First-principles data

Calculations on CrTa8Nb7S8 (P4mm) with r2SCAN+rVV10 yield a magnetic moment of 0.00 μB per atom.
Calculations on a neutral S vacancy defect (site 2 of 5) in Pb7S5SeTe (Cm, monoclinic) (relative to the pure elements, supercell of 42 atoms) with DFT-HSE06 yield a formation energy of 2.22 eV.
Calculations on CuGaSiSe4 (I-4) with r2SCAN shifted to the HSE06 gap yield a refractive index at long wavelengths of 2.64, an electronic permittivity of 6.98, a refractive index at 589 nm of 2.87, a birefringence at long wavelengths of 0.023, a birefringence at 589 nm of 0.020 and an onset of direct absorption at 1 per μm of 2.67 eV.
With DFT-r2SCAN, we obtain for tin-119 Mössbauer spectra of Cu2CdSn3S8 (R-3m, rhombohedral) an isomer shift against CaSnO3 or SnO2 (Sn) of 1.26 mm/s, a quadrupole splitting (Sn) of -0.14 mm/s, a field gradient Vzz (Sn) of 1.52 ×10²¹ V/m² and a field gradient's asymmetry (Sn) of 0.83.
Calculations on Ba2ThS4 (Pbam, orthorhombic) with r2SCAN+rVV10 yield a calculated band gap of 2.79 eV.
Calculations on W3Cr (Fm-3m, cubic) with DFT-r2SCAN yield a formation energy of 0.12 eV per atom.
With DFT-r2SCAN, we obtain for LaZn2Al2 (P4/mmm, tetragonal) (in the unit cell of SrZn2Al2) a lowest optical phonon at the zone centre (negative if imaginary) of 116.8 cm⁻¹, a resistivity from phonons at 300 K (in the basal plane) of 15.36 μΩ cm, a resistivity from phonons at 300 K (along c) of 20.64 μΩ cm, an electron-phonon coupling constant λ of 0.272 and an electrons' mean free path at 300 K of 13.65 nm.
With DFT-HSE06, we obtain for sodium tetrachloroiodate (C2/c, monoclinic) a calculated layer band gap of 3.59 eV.
Calculations on a Ge vacancy defect in kesterite copper zinc germanium sulfide (I-4, tetragonal) with r2SCAN with HSE06 band edges (remark: further charges may be stable) yield a unpaired electrons (charge +2) of 0.00, a unpaired electrons (charge +1) of 1, a unpaired electrons (charge 0) of 0.00, a unpaired electrons (charge -2) of 2 and a unpaired electrons (charge -3) of 1.
With r2SCAN+rVV10, we obtain for the (10-13) surface of Pr2NCl (P63/mmc) a surface energy of 1.12 J/m².
With r2SCAN+rVV10, we obtain for FrRb3I4 (Cmmm, orthorhombic) a mean Bader basin volume (Fr) of 46.2 Å³, a mean Bader basin volume (Rb) of 31.5 Å³ and a mean Bader basin volume (I) of 64.5 Å³.
With DFT-r2SCAN, we obtain for VMoZn4 (F-43m, cubic) a unscreened plasma energy of free electrons of 2.92 eV, a lowest plasmon of 16.10 eV, a sunlight absorbed by an opaque piece of 46 %, a daylight through a 10 nm film of 12 % and a mean interband ε2 from 800 to 2500 nm of 18.
Calculations on Ba3Au4In4 (Immm, orthorhombic) with DFT-r2SCAN yield a reflectance (450 nm) of 44 %, a reflectance (550 nm) of 59 %, a reflectance (633 nm) of 63 % and a reflectance (650 nm) of 65 %.
With B3LYP, we obtain for LuAg2 (I4/mmm, tetragonal) a formation energy of -0.35 eV per atom.
Calculations on a substitutional As impurity paired with a substitutional Bi impurity in germanium with DFT-HSE06 (remark: shallow levels aren't counted) yield a highest stable charge of 2 e and a lowest stable charge of 0 e.
With DFT-r2SCAN, we obtain for Y3Ru2Sn (P4/mmm, tetragonal) a nearest neighbours (Y–Ru) of 2.92 Å and a nearest neighbours (Y–Sn) of 3.24 Å.
With DFT-r2SCAN, we obtain for LiBi (P4/mmm, tetragonal) a states at the Fermi level per eV per atom of its element (Bi 6s) of 0.031 and a states at the Fermi level per eV per atom of its element (Bi 6p) of 0.55.
Calculations on GaS2 (P-1, triclinic) (absolute temperature 300 K) with r2SCAN+rVV10 yield a frequency below which heat is carried in 100 nm grains (50%) of 64 cm-1 and a frequency below which heat is carried in 100 nm grains (90%) of 147 cm-1.
Calculations on Ta3O7F (Cmmm, orthorhombic) with DFT-r2SCAN yield a bulk modulus of 256 GPa.
Calculations on Ba3LaAl3O9 (R-3m, rhombohedral) (temperature: 600) with Boltzmann equation in PET-MAD, on a structure that the potential relaxed and DFT didn't yield a mean width of the phonons, as a share of their frequency, at 600 K by the Boltzmann equation in a learned potential of 10.80 %.
With DFT-r2SCAN, we obtain for Na4Y2ScInS8 (C2/m, monoclinic) ((100)-plane biaxial strain: +3%, cell clamped out of plane) a mean distance to the nearest neighbour of 2.727 Å, a shortest distance from Y to its first shell of neighbours of 2.739 Å and a longest distance from Y to its first shell of neighbours of 2.775 Å.
Calculations on TiCoPtAl (I-4m2, tetragonal) with DFT-HSE06 yield a formation energy of -0.79 eV per atom.
Calculations on a Mn-for-Si substitution in amorphous Hf16.67Si16.67O66.67 (at.%) (mean across sites) with DFT-HSE06 (remark: this method failed its lab check; a learned potential made the glass) yield an effective correlation energy U (charge 0) of 0.98 eV and an effective correlation energy U (charge -1) of 1.40 eV.
With r2SCAN+U shifted to the HSE06 gap, we obtain for KCoF4 (Cmcm, orthorhombic) an onset of direct absorption at 1 per μm of 4.47 eV, a calculated onset above band gap of 0.10 eV, an onset of direct absorption at 10 per μm of 5.33 eV, a direct absorption at 589 nm of 0.00 per μm and an efficiency of an ideal solar cell 0.5 μm thick by direct absorption of 0.0 %.
Calculations on CuPbMg2O4 (Pmm2, orthorhombic) with r2SCAN+rVV10 yield a density of 5.331 g/cm³, a mean distance to the nearest neighbour of 2.014 Å, a lattice constant a of 5.541 Å, a lattice constant b of 5.574 Å, a lattice constant c of 3.866 Å and a mean distance from the Cu site to its 4 nearest neighbours of 1.961 Å.
Calculations on LiBaGaAs2 (C2/m, monoclinic) with r2SCAN+SOC yield a valence spin splitting of 0.00 meV, a valence spin splitting coefficient α of 0.00 eV Å, a conduction spin splitting of 0.00 meV and a conduction spin splitting coefficient α of 0.00 eV Å.
With DFT-r2SCAN, we obtain for Ag2BiAlS4 (Pmn2_1, orthorhombic) (remark: signs depend on the cell's orientation) a second-harmonic coefficient (d33) of 26.4 pm/V, a second-harmonic coefficient (d31) of -22.7 pm/V and a second-harmonic coefficient (d32) of -11.2 pm/V.
With DFT-r2SCAN, we obtain for HfPt5P (P4/mmm, tetragonal) a mean interband ε2 from 800 to 2500 nm of 27.
With r2SCAN+rVV10, we obtain for MnAuSe2 (Ibam, orthorhombic) a largest spin moment within a sphere of 3.53 μB.
With DFT-r2SCAN, we obtain for V3Si2 (P4/mbm, tetragonal) a log moment slope with log volume of 8.13 and a hydrostatic bulk modulus of 180 GPa.
With DFT-HSE06, we obtain for the (001) gallium phosphide surface (P4_2/mnm, tetragonal) (7.7-Å-thick slab) a calculated smallest direct gap of 2.374 eV. When bulk GaP (zincblende, F-43m) is measured, the smallest direct gap is 2.78 eV (300 K, at zone centre).
With r2SCAN+rVV10, we obtain for CsAmCdPo3 (Cmcm, orthorhombic) a mean Bader basin volume (Cs) of 39.8 Å³, a mean Bader basin volume (Am) of 24.1 Å³, a mean Bader basin volume (Cd) of 24.3 Å³ and a mean Bader basin volume (Po) of 50.5 Å³.